Computed values

Q: What does r2SCAN+U give for Sr$_{4}$CoO$_{6}$ (space group R$\bar{3}$c, #167)?
A: The effective hole mass parallel to the ab plane is 2.8 m_0 and the hole effective mass along c is 2.4 m_0.

Q: What does r2SCAN+rVV10 give for CsRb2IrCl6 (space group Pmmn)?
A: The first-neighbor distance r(Ir–Cl) is 2.35 Å, the first-neighbor distance r(Rb–Cl) is 3.21 Å and the first-neighbor distance r(Cs–Cl) is 3.29 Å.

Q: What does r²SCAN give for LaPd2SnSb (space group P4/nmm)?
A: The average QTAIM charge of La is 1.62 e, the average QTAIM charge of Pd is -0.83 e, the average QTAIM charge of Sn is 0.11 e and the average QTAIM charge of Sb is -0.06 e.

Task: estimate the r²SCAN result for Ra$_{4}$ScWReO$_{12}$ (space group R3m, #160).
Answer: cell volume per atom 15 Å³ per atom

Task: estimate the r2SCAN+rVV10 result for a (010) slab of VSe$_{4}$ (space group C2/c, #15) (Se-terminated, with 2 Se beneath).
Answer: local magnetic moment of the topmost V atoms 1.17 Bohr magnetons

Task: estimate the r²SCAN result for Be$_{2}$SiO$_{4}$ (space group R$\bar{3}$, #148).
Answer: ω$_{LO}$,max 1122 cm^-1

Task: estimate the r2SCAN+rVV10 and r2SCAN result for Sr$_{5}$Sn$_{2}$P$_{6}$ (space group Pbam, #55).
Answer: frequency of the most intense IR-active phonon 209 cm^-1, absolute infrared intensity of the most intense band 952 km/mol, total intensity of the IR-active modes 5815 km/mol and ω$_{LO}$,max 336 cm^-1

Q: What does r²SCAN give for CaMg$_{9}$Pt$_{2}$ (space group I4$_{1}$/amd, #141)?
A: The perceptual lightness L* is 89, the CIE a* is -1, the b* is 6 and the C*$_{ab}$ is 6.

Q: What does r²SCAN give for CuGePSe (space group Pca2$_{1}$, #29)?
A: The bulk modulus B is 77 GPa.

Task: estimate the r²SCAN result for a neutral Hf-on-Zr antisite in HfZrIr$_{4}$Zn$_{2}$ (space group P4/mmm, #123) (32-atom simulation cell, with respect to the elemental phases).
Answer: energy of formation -0.3 eV

Task: estimate the r²SCAN result for Cs2InBiI6 (space group Fm-3m) (-1.5% biaxial strain in the (111) plane).
Answer: cell volume per atom 49 Å³ per atom

Q: What does r²SCAN give for Mn$_{2}$PtGa (space group P4/mmm, #123)?
A: The PDOS(E$_{F}$) of manganese 3d orbitals per eV per atom of Mn is 0.37, the PDOS(E$_{F}$) of platinum 5d orbitals per eV per atom of Pt is 0.17, the PDOS(E$_{F}$) of gallium 4s orbitals per eV per atom of Ga is 0.045 and the PDOS(E$_{F}$) of gallium 4p orbitals per eV per atom of Ga is 0.38.